Simulation summary

At the r2SCAN meta-GGA level, orthorhombic Y<sub>4</sub>RhGa<sub>3</sub> [No. 25] shows an E<sub>form</sub> of -0.75 eV per atom. According to vdW-DF-cx, rhombohedral GaAl<sub>3</sub>SbAs<sub>3</sub> [No. 160] (remark: doubtful: it includes the strain energy of another functional's geometry) has an E<sub>form</sub> of -0.36 eV per atom. According to r2SCAN meta-GGA, BaTiTeO6 [P312] has an E<sub>form</sub> of -2.48 eV per atom. At the LAK level, cubic Zr<sub>4</sub>PN<sub>3</sub> [No. 221] (remark: doubtful: it includes the strain energy of another functional's geometry) shows an E<sub>form</sub> of -1.40 eV per atom. According to r2SCAN meta-GGA, cubic Hf<sub>3</sub>Si [No. 223] has an E<sub>form</sub> of -0.24 eV per atom. According to r²SCAN+rVV10, C9H15CoNO7P2 [Cc] has an E<sub>form</sub> of -0.67 eV per atom. At the vdW-DF2 level, orthorhombic HfTaPdSb<sub>3</sub> [No. 24] shows an E<sub>form</sub> of -0.09 eV per atom. At the r2SCAN meta-GGA level, Ca6SbO8 [Fm-3m] shows an E<sub>form</sub> of -2.84 eV per atom. According to r2SCAN meta-GGA, trigonal V<sub>9</sub>InSn<sub>2</sub> [No. 165] has an E<sub>form</sub> of -0.09 eV per atom. According to r2SCAN meta-GGA, monoclinic Pd<sub>4</sub>Au<sub>5</sub>Ga [No. 12] has an E<sub>form</sub> of -0.23 eV per atom. According to r2SCAN meta-GGA, orthorhombic Ti<sub>3</sub>RhGe<sub>2</sub> [No. 71] has an E<sub>form</sub> of -0.75 eV per atom. According to r2SCAN meta-GGA, Gd(CO3)F [P-62m] has an E<sub>form</sub> of -2.84 eV per atom. At the WC level, Sn4SSe2Te [P4/mmm] (remark: doubtful: it includes the strain energy of another functional's geometry) shows an E<sub>form</sub> of -0.38 eV per atom. At the PET-OMAD-S+D3(BJ) (machine-learned potential) level, orthorhombic tungsten sulfoselenide (WSeS) [No. 44] shows an E<sub>form</sub> of -0.80 eV per atom. At the HSE06 hybrid DFT level, Ge3Sn2Se2Te3 [C2/m] shows an E<sub>form</sub> of -0.13 eV per atom. At the HSE06 hybrid DFT level, tetragonal ZrCoGe [No. 129] shows an E<sub>form</sub> of -0.58 eV per atom.